Simulation summary

| compound | symmetry | theory | result |
|---|---|---|---|
| ZrSSe | P3m1 | PET-OMat-S+D3(BJ) (machine-learned potential) | unit cell volume 69.48 Å³; number of formula units Z 1 |
| Ba₇BiSb₂O₂ | I4/mmm | r²SCAN+rVV10 | unit cell volume 821.0 Å³; number of formula units Z 2 |
| D022 VNi₃ | - | BLYP | unit cell volume (Z = 2) 93.76 Å³; volume per atom 11.72 Å³ |
| lanthanum yttrium oxide | P2₁/m | vdW-DF-C09 | unit cell volume (Z = 2) 146.8 Å³; volume per atom 14.68 Å³ |
| tungsten(VI) oxide | P4̄2₁m | MACE-MPA-0 (machine-learned potential) | unit cell volume 231.5 Å³; number of formula units Z 4; volume per atom 14.47 Å³ |
| manganese gallium aluminum germanide Mn₂GaAl₂Ge | P4mm | GGA-PBE | unit cell volume (6 atoms) 89.80 Å³ |
| Ti₂SiN₄ | P2₁/c | r²SCAN | unit cell volume 633.4 Å³; number of formula units Z 8 |
| intermetallic NiCu₂Sn | Pmmn | GGA-PBEsol | unit cell volume (Z = 2) 106.1 Å³ |
| lithium scandium sulfide LiSc₂S₃ | P3̄m1 | r²SCAN | unit cell volume 106.8 Å³; number of atoms in the cell 6 |
| strontium phosphide Sr₅P₄ | Cmce | r²SCAN+rVV10 | unit cell volume 991.8 Å³; number of formula units Z 4 |
| fluorite-type LuH2 | Fm-3m | r²SCAN+D3(BJ) | unit cell volume 123.9 Å³; number of formula units Z 4 |
| TaV₂ Laves phase | Fd3̄m | HSE | unit cell volume (Z = 8) 354.1 Å³; volume per atom 14.76 Å³ |